Simulation summary

Ba4FeRuO8 [Cmmm]; r2SCAN+U; occupation n_5p per Ba atom 5.9; Ba 5p-band center vs. VBM (occupied states) -10.99 eV; occupation n_3d per Fe atom 5.7; Fe 3d-band center vs. VBM (occupied states) -5.67 eV; occupation n_4d per Ru atom 5.6; Ru 4d-band center vs. VBM (occupied states) -3.96 eV
Ti4GaP [P4/mcc]; r²SCAN; occupation n_3d per Ti atom 3.0; centroid of the occupied Ti 3d PDOS (EF = 0) -1.25 eV; occupation n_4s per Ga atom 1.1; centroid of the occupied Ga 4s PDOS (EF = 0) -6.83 eV; occupation n_4p per Ga atom 2.6; centroid of the occupied Ga 4p PDOS (EF = 0) -2.64 eV
orthorhombic ytterbium yttrium selenide YbYSe3 [Cmcm]; r2SCAN+rVV10; occupation n_5d per Yb atom 2.0; occupation n_4f per Yb atom 13.4; centroid of the occupied Yb 4f PDOS (EF = 0) -1.37 eV; occupation n_4d per Y atom 1.8; occupation n_4p per Se atom 4.6; centroid of the occupied Se 4p PDOS (EF = 0) -2.10 eV
hexagonal Ba3Sr3AuIn2 intermetallic [P-62m]; r²SCAN; occupation n_5p per In atom 3.3; centroid of the occupied In 5p PDOS (EF = 0) -0.79 eV
monoclinic Y3NiIr intermetallic [C2/m]; r²SCAN; occupation n_4d per Y atom 2.0; centroid of the occupied Y 4d PDOS (EF = 0) -2.06 eV; occupation n_3d per Ni atom 8.9; centroid of the occupied Ni 3d PDOS (EF = 0) -1.83 eV; occupation n_5d per Ir atom 8.2; centroid of the occupied Ir 5d PDOS (EF = 0) -2.78 eV
rhombohedral barium hexafluorozirconate [R-3]; r²SCAN; occupation n_5p per Ba atom 6.0; Ba 5p-band center vs. VBM (occupied states) -8.16 eV; occupation n_4d per Zr atom 1.5; Zr 4d-band center vs. VBM (occupied states) -2.23 eV; occupation n_2p per F atom 5.6; F 2p-band center vs. VBM (occupied states) -1.13 eV
tetragonal Zr8In intermetallic [I4/mmm]; r²SCAN; occupation n_4d per Zr atom 3.1; centroid of the occupied Zr 4d PDOS (EF = 0) -1.34 eV; occupation n_5s per In atom 1.2; centroid of the occupied In 5s PDOS (EF = 0) -6.09 eV; occupation n_5p per In atom 2.6; centroid of the occupied In 5p PDOS (EF = 0) -2.15 eV
Nb5Fe4P4 [I4/m]; r²SCAN; occupation n_4d per Nb atom 4.4; centroid of the occupied Nb 4d PDOS (EF = 0) -3.06 eV; occupation n_3d per Fe atom 6.8; centroid of the occupied Fe 3d PDOS (EF = 0) -2.81 eV; occupation n_3p per P atom 3.6; centroid of the occupied P 3p PDOS (EF = 0) -5.48 eV
Y8PdTe4Se3 [R-3m]; r2SCAN+rVV10; occupation n_5p per Te atom 4.6; centroid of the occupied Te 5p PDOS (EF = 0) -4.24 eV; occupation n_4p per Se atom 4.6; centroid of the occupied Se 4p PDOS (EF = 0) -5.11 eV
monoclinic B2S2O9 [C2]; r2SCAN+rVV10; occupation n_2p per B atom 1.1; B 2p-band center vs. VBM (occupied states) -6.88 eV; occupation n_3p per S atom 1.3; S 3p-band center vs. VBM (occupied states) -6.67 eV; occupation n_2p per O atom 4.8; O 2p-band center vs. VBM (occupied states) -3.07 eV
tetragonal C33H20 [I-4]; r2SCAN+rVV10; occupation n_2p per C atom 3.1; C 2p-band center vs. VBM (occupied states) -4.73 eV; occupation n_1s per H atom 0.7; H 1s-band center vs. VBM (occupied states) -6.02 eV
orthorhombic GdPt intermetallic [Pnma]; r²SCAN; occupation n_5d per Gd atom 2.0; centroid of the occupied Gd 5d PDOS (EF = 0) -2.80 eV; occupation n_4f per Gd atom 7.1; centroid of the occupied Gd 4f PDOS (EF = 0) -5.32 eV; occupation n_5d per Pt atom 9.0; centroid of the occupied Pt 5d PDOS (EF = 0) -3.41 eV
rhombohedral Ti2PTe [R3m]; r²SCAN; occupation n_3d per Ti atom 3.1; centroid of the occupied Ti 3d PDOS (EF = 0) -2.57 eV; occupation n_3p per P atom 3.8; centroid of the occupied P 3p PDOS (EF = 0) -4.46 eV; occupation n_5s per Te atom 1.7; centroid of the occupied Te 5s PDOS (EF = 0) -12.65 eV
Eu2Ge [Pnma]; r²SCAN; occupation n_5d per Eu atom 1.4; centroid of the occupied Eu 5d PDOS (EF = 0) -2.05 eV; occupation n_4f per Eu atom 6.9; centroid of the occupied Eu 4f PDOS (EF = 0) -0.43 eV; occupation n_4s per Ge atom 1.3; centroid of the occupied Ge 4s PDOS (EF = 0) -7.79 eV
K2AgAs [Cmcm]; r2SCAN+rVV10; occupation n_4p per As atom 4.6; As 4p-band center vs. VBM (occupied states) -1.02 eV
tetragonal Y2Pd3GaAl4 intermetallic [P-4m2]; r²SCAN; occupation n_4d per Y atom 2.0; centroid of the occupied Y 4d PDOS (EF = 0) -2.15 eV; occupation n_4d per Pd atom 9.3; centroid of the occupied Pd 4d PDOS (EF = 0) -3.79 eV; occupation n_4s per Ga atom 1.0; centroid of the occupied Ga 4s PDOS (EF = 0) -7.11 eV
Sr3BCNCl2 [Pnma]; r²SCAN; occupation n_2p per B atom 2.1; B 2p-band center vs. VBM (occupied states) -4.05 eV; occupation n_2p per C atom 4.0; C 2p-band center vs. VBM (occupied states) -1.09 eV; occupation n_2p per N atom 4.5; N 2p-band center vs. VBM (occupied states) -2.78 eV
orthorhombic ZrPdZn intermetallic [Cmcm]; r²SCAN; occupation n_4d per Zr atom 3.2; centroid of the occupied Zr 4d PDOS (EF = 0) -2.34 eV; occupation n_4d per Pd atom 9.2; centroid of the occupied Pd 4d PDOS (EF = 0) -4.07 eV; occupation n_3d per Zn atom 10; centroid of the occupied Zn 3d PDOS (EF = 0) -7.44 eV
tetragonal Y2Ni4ZnSn3 intermetallic [P-4m2]; r²SCAN; occupation n_4d per Y atom 2.1; centroid of the occupied Y 4d PDOS (EF = 0) -2.27 eV; occupation n_3d per Ni atom 9.0; centroid of the occupied Ni 3d PDOS (EF = 0) -1.74 eV; occupation n_3d per Zn atom 10; centroid of the occupied Zn 3d PDOS (EF = 0) -7.19 eV
rhombohedral La6Mg2FeCo intermetallic [R3m]; r²SCAN; occupation n_5d per La atom 2.4; centroid of the occupied La 5d PDOS (EF = 0) -1.52 eV; occupation n_4f per La atom 0.2; centroid of the occupied La 4f PDOS (EF = 0) -1.32 eV; occupation n_3d per Fe atom 7.0; centroid of the occupied Fe 3d PDOS (EF = 0) -1.88 eV
monoclinic C8H16Cl2S2Se [C2/c]; r2SCAN+rVV10; occupation n_2p per C atom 3.2; occupation n_1s per H atom 0.7; H 1s-band center vs. VBM (occupied states) -5.57 eV; occupation n_4p per Se atom 3.7; occupation n_3p per S atom 3.9; occupation n_3p per Cl atom 5.5
monoclinic MnTeO4 [P2/c]; r2SCAN+U; occupation n_3d per Mn atom 5.1; Mn 3d-band center vs. VBM (occupied states) -2.55 eV; occupation n_5s per Te atom 0.7; Te 5s-band center vs. VBM (occupied states) -11.36 eV; occupation n_5p per Te atom 1.3; Te 5p-band center vs. VBM (occupied states) -7.15 eV
hexagonal HfPdAl intermetallic [P-62c]; r²SCAN; occupation n_5d per Hf atom 2.9; centroid of the occupied Hf 5d PDOS (EF = 0) -2.52 eV; occupation n_4d per Pd atom 9.2; centroid of the occupied Pd 4d PDOS (EF = 0) -4.25 eV; occupation n_3p per Al atom 2.4; centroid of the occupied Al 3p PDOS (EF = 0) -2.99 eV
monoclinic Ni4CuAl2 intermetallic [P2_1/m]; r²SCAN; occupation n_3d per Ni atom 8.9; centroid of the occupied Ni 3d PDOS (EF = 0) -1.85 eV; occupation n_3d per Cu atom 9.7; centroid of the occupied Cu 3d PDOS (EF = 0) -3.44 eV; occupation n_3p per Al atom 2.5; centroid of the occupied Al 3p PDOS (EF = 0) -4.16 eV